Computed values

Formula  Symmetry  System  Method  Result
MgZn5GeO8  Immm  -  rigid-ion Morse (force field)  shear modulus (Hill average) 92.69 GPa; Young's modulus (Hill average) 233.0 GPa; highest zone-centre vibration of the computed cell 824.9 cm⁻¹; energy of mixing from Mg6GeO8 and Zn6GeO8 in the Fm-3m structure 0.727 meV/atom; Poisson's ratio (Hill average) 0.257; longitudinal speed of sound in a polycrystal 6.734 km/s
LuInC3N6  R3  -  PET-MAD-S 1.6 (machine-learned potential)  shear modulus (Hill average) 23.74 GPa; Young's modulus (Hill average) 60.80 GPa; highest zone-centre vibration of the computed cell 2030 cm⁻¹; energy of mixing from Lu2C3N6 and In2C3N6 in the R32 structure -9.406 meV/atom; Poisson's ratio (Hill average) 0.281; longitudinal speed of sound in a polycrystal 4.258 km/s
Ca2Cu2In  Immm  -  PET-OMat-S (machine-learned potential)  shear modulus (Hill average) 20.98 GPa; Young's modulus (Hill average) 54.73 GPa; Poisson's ratio (Hill average) 0.304; longitudinal speed of sound in a polycrystal 3.981 km/s; transverse speed of sound in a polycrystal 2.112 km/s; elastic Debye temperature 248.1 K
BiSF  P6_3mc  constrained to the BiSeF lattice  PET-MAD-S 1.6+D3(BJ) (machine-learned potential)  shear modulus (Hill average) 11.42 GPa; Young's modulus (Hill average) 28.39 GPa; elastic constant C11 89.89 GPa; elastic constant C12 29.31 GPa; elastic constant C13 12.99 GPa; elastic constant C33 5.47 GPa